Simulation summary

Sr2Y2Sn2S in I4/mmm; HSE; calculated E_g (with SOC) 0.00 eV
Ti2GaN in R-3m, +0.75% shear strain between [1-100] and [0001]; HSE; calculated electronic band gap 0.00 eV
C10H12I4N2Pb in P21/c; r2SCAN+rVV10; single-crystal elastic constant C44 8.5 GPa; single-crystal elastic constant C55 5.3 GPa; single-crystal elastic constant C66 5.3 GPa; single-crystal elastic constant C15 2.2 GPa; single-crystal elastic constant C25 -0.6 GPa; single-crystal elastic constant C35 -0.2 GPa
Sr2TaN3 in Cmc21, N vacancy, site 8b at 0.14 0.2 0.53, in the growth that favours it most; r2SCAN with HSE06 band edges (remark: further charges may be stable); formation energy with the Fermi level at midgap 0.29 eV
Zn2Si2SbAs3 in C2; r2SCAN+rVV10; lattice thermal conductivity κ_a at 300 K from r2SCAN BTE calculations 16.75 W m⁻¹ K⁻¹; lattice thermal cond. κ_latt ∥ b (T = 300 K, r2SCAN, Boltzmann eq.) 16.42 W m⁻¹ K⁻¹; lattice thermal conductivity κ_L in the c direction at 300 K from the phonon BTE with the r2SCAN functional 18.12 W m⁻¹ K⁻¹; thermal-conductivity-weighted median phonon mean free path at 300 K from r2SCAN BTE calculations 227.6 nm; isotopically pure average lattice thermal conductivity at 300 K (r2SCAN, BTE) 17.69 W m⁻¹ K⁻¹; r2SCAN BTE 4ph share of heat-carrying phonon scattering at T = 300 K 10.5 %
HfZr3O8 in P1, electrons; r2SCAN + spin-orbit coupling; maximum S²σ/τ at 300 K 17 ×10¹⁰ W/(m K² s); maximum S²σ/τ at 600 K 35 ×10¹⁰ W/(m K² s); maximum S²σ/τ at 900 K 45 ×10¹⁰ W/(m K² s)
CuAsSe2 in Pnma; r2SCAN+rVV10; DOS effective mass m*_DOS (holes) 1.5 m0; effective valence band density of states (300 K) 4.4e+19 cm⁻³; splitting of the top two valence bands 0.00 eV
BaSr2Pd9 in R-3m; r²SCAN; DOS(E_F) 0.84 per eV per atom
R-3m Ba2PCl(10-14) on Pn-3m Ag2O(100); r2SCAN+rVV10 with HSE06 band edges; valence band offset E_v(Ba2PCl) − E_v(Ag2O) 0.55 eV; conduction band offset E_c(Ba2PCl) − E_c(Ag2O) 1.33 eV
(001) Ti2IrGe2 surface in C2/m, 8.4 Å film; GGA-PBEsol; surface energy σ 1.53 J/m2
Rb3La2InS6 in C2/m; HSE; calculated minimum direct energy gap 3.03 eV; calculated E_g (with SOC) 2.92 eV
FeAsSe in P21/c, holes; r2SCAN + spin-orbit coupling (remark: The undoped crystal's own electrons and holes change the coefficient by 10 μV/K or more up to 10¹⁹ per cm³ at 600 K and up to 10²⁰ at 900 K, and the second set's often at heavier doping and lower temperature too. Those values, of which some even have their sign reversed, hang on the gap, and on giving electrons and holes the same relaxation time. r2SCAN usually makes a gap too narrow); thermopower S with 1e+18 carriers/cm³ at 600 K 82 μV/K; thermopower S with 1e+19 carriers/cm³ at 600 K 489 μV/K; thermopower S with 1e+20 carriers/cm³ at 600 K 383 μV/K; thermopower S with 1e+21 carriers/cm³ at 600 K 198 μV/K
Li2AgSb in F-43m; r²SCAN; average Bader charge of Li 0.87 e; average Bader charge of Ag -0.50 e; average Bader charge of Sb -1.25 e
Sr2Pt3AuAs4 in P-4m2; r²SCAN; spectral width of the hyperbolic regime 0.00 eV; average imaginary part of the interband relative permittivity (800–2500 nm) 31
Sc10Ga3Ge3 in P-62m; r²SCAN; magnetisation μ_0M 0.017 T; spin polarization ratio at the Fermi level 3 %
MgIr4 in I4/m; r²SCAN; single-crystal elastic constant C11 428 GPa; single-crystal elastic constant C12 174 GPa; single-crystal elastic constant C13 192 GPa; single-crystal elastic constant C33 435 GPa; single-crystal elastic constant C44 188 GPa; single-crystal elastic constant C66 177 GPa